Simulation summary

With Meep, on r2SCAN with the gap of HSE06, we obtain for NiIrF6 (R-3) a WGP extinction ratio at 248 nm of 3.1 dB and a transmittance of the wire-grid polariser at a wavelength of 248 nm of 83 %. Calculations on tetragonal PuNi2Ge2 (I4/mmm) with Meep, on r2SCAN yield a WGP extinction ratio at 248 nm of 37.4 dB and a transmittance of the wire-grid polariser at a wavelength of 248 nm of 43 %. With Meep, on r2SCAN+rVV10 with the gap of HSE06, we obtain for orthorhombic CsRbMgCd2Te4 (Ima2) a WGP extinction ratio at 248 nm of 52.1 dB and a transmittance of the wire-grid polariser at a wavelength of 248 nm of 40 %. With Meep, on r2SCAN with the gap of HSE06, we obtain for VMoO5F (Pc) (gap: HSE06, wavelength: 248, period: 100, width: 30, height: 150) a WGP extinction ratio at 248 nm of 37.1 dB and a transmittance of the wire-grid polariser at a wavelength of 248 nm of 39 %.